Compound & Symmetry & Functional & Remark & Result \\
\hline
FeV$_{3}$O$_{9}$ (iron vanadium oxide) & P6$_{3}$/m & r²SCAN+U & - & unit-cell volume 480.5 Å³; number of atoms in the cell 26; volume per atom 18.48 Å³ \\
ScPt$_{3}$Ge (scandium platinum germanide) & P4mm & DFT (PBEsol) & - & unit-cell volume 89.24 Å³; number of formula units Z 1 \\
CuAcTeO$_{6}$ & P312, #149 & DFT (PBEsol) & - & unit-cell volume 124.4 Å³; number of formula units Z 1 \\
Al$_{3}$BN$_{4}$ & R3m & CHGNet 0.3.0 (machine-learned potential) & - & unit-cell volume (hexagonal axes, Z = 3) 225.8 Å³ \\
KDyS2 & R-3m & HSE06 hybrid DFT & - & unit-cell volume (hexagonal axes, 12 atoms) 310.4 Å³; volume per atom 25.87 Å³ \\
In$_{4}$O$_{3}$ (indium oxide) & I4/mmm & MACE-MPA-0 (machine-learned potential) & - & unit-cell volume (Z = 2) 242.2 Å³ \\
CsCl-type cesium bromide & - & PBEsol, at 300 K with vibrations, on the crystal relaxed again in that & - & unit-cell volume 80.12 Å³; number of formula units Z 1; volume per atom 40.06 Å³ \\
TaW$_{2}$ReB$_{4}$ (tantalum tungsten rhenium boride) & Pmm2 & r2SCAN meta-GGA & - & unit-cell volume (Z = 1) 83.68 Å³ \\
NpCo$_{2}$Ge$_{2}$ (neptunium cobalt germanide) & I4/mmm & PBEsol+U & - & unit-cell volume 152.0 Å³; number of formula units Z 2 \\
Sc5Al2P7 & C2/m & r2SCAN meta-GGA & - & unit-cell volume 509.2 Å³; number of formula units Z 2 \\
AuAlS$_{2}$ (gold aluminum sulfide) & P4$_{2}$/m & DFT-LDA & - & unit-cell volume 178.0 Å³; number of atoms in the cell 8 \\
ordered Mg$_{0.4}$Hg$_{0.4}$Zn$_{0.2}$S & I-4m2 & DFT (PBEsol) & - & unit-cell volume (20 atoms) 457.6 Å³ \\
Pd$_{3}$Se$_{4}$ (palladium selenide) & R-3m & r²SCAN+rVV10 & - & unit-cell volume (hexagonal axes) 409.1 Å³; number of formula units Z 3; volume per atom 19.48 Å³ \\
Ca$_{2}$CoMnO$_{6}$ (calcium cobalt manganese oxide) & P2$_{1}$/c & r²SCAN+U & - & unit-cell volume 205.2 Å³; number of formula units Z 2 \\
C2H6S6 & P21/c & r²SCAN+D3(BJ)-ATM & - & unit-cell volume 467.4 Å³; number of atoms in the cell 28 \\
Sr$_{3}$Hf$_{2}$O$_{7}$ (strontium hafnium oxide) & Ccce & r2SCAN meta-GGA & - & unit-cell volume 697.9 Å³; number of atoms in the cell 48 \\
Cs3H2F & Immm & r²SCAN+SOC & - & unit-cell volume (12 atoms) 362.1 Å³ \\
Rb$_{3}$NpO$_{5}$ (rubidium neptunium oxide) & P4/mmm & r2SCAN meta-GGA & - & unit-cell volume (9 atoms) 182.0 Å³ \\
wolframite InTaO4 & P2/c & HSE12s & - & unit-cell volume 142.8 Å³; number of atoms in the cell 12 \\
CASN & Cc & r²SCAN-L & - & unit-cell volume (24 atoms) 279.6 Å³ \\
Co$_{2}$Ag$_{2}$CuRu intermetallic & C2/m & DFT (PBEsol) & - & unit-cell volume 323.2 Å³; number of atoms in the cell 24 \\
ordered Mg$_{0.75}$Zn$_{0.25}$O & R-3m & DFT (PBE) & - & unit-cell volume (hexagonal axes, 24 atoms) 233.7 Å³; volume per atom 9.737 Å³ \\
Pb2Cd2SSe3 & R3m & HSE06 hybrid DFT & - & unit-cell volume (hexagonal axes) 783.0 Å³; number of formula units Z 3 \\
Sc$_{3}$Cu$_{2}$Hg intermetallic & P4/mmm & DFT-LDA & - & unit-cell volume 104.2 Å³; number of formula units Z 1 \\
CsLaSe$_{2}$ (cesium lanthanum selenide) & R-3m & DFT (PBEsol) & - & unit-cell volume (hexagonal axes) 419.3 Å³; number of atoms in the cell 12 \\
hexagonal potassium bismuthide & P6$_{3}$/mmc & r2SCAN meta-GGA & - & unit-cell volume (8 atoms) 363.3 Å³; volume per atom 45.41 Å³ \\
tungsten oxytrichloride & P4$_{2}$nm & r²SCAN+rVV10 & - & unit-cell volume (Z = 4) 433.0 Å³ \\
LaRh3B & Pm-3m & r2SCAN meta-GGA & - & unit-cell volume (5 atoms) 77.19 Å³; volume per atom 15.44 Å³ \\
CuAuSb$_{3}$ (copper gold antimonide) & P-6c2 & r2SCAN meta-GGA & - & unit-cell volume 226.3 Å³; number of atoms in the cell 10 \\
BaSrMg4Au2Ag2 & Amm2 & rVV10 & - & unit-cell volume (20 atoms) 512.9 Å³ \\
Ba$_{4}$NiAu intermetallic & C2/m & HSE06 hybrid DFT & - & unit-cell volume (Z = 2) 575.0 Å³ \\
FePb$_{4}$ intermetallic & P4/mcc & HSE06 hybrid DFT & doubtful & unit-cell volume (Z = 2) 274.4 Å³; volume per atom 27.44 Å³ \\